{"compound": "Mg3STe2", "space_group": "Imm2", "method": "PET-MAD-S 1.6 (machine-learned potential)", "conventional cell volume (12 atoms) [Å³]": 354.6, "volume per atom [Å³]": 29.55}
{"compound": "NaMg5", "space_group": "P-62m", "method": "DFT (PBEsol)", "volume of the unit cell [Å³]": 143.0, "number of formula units Z": 1}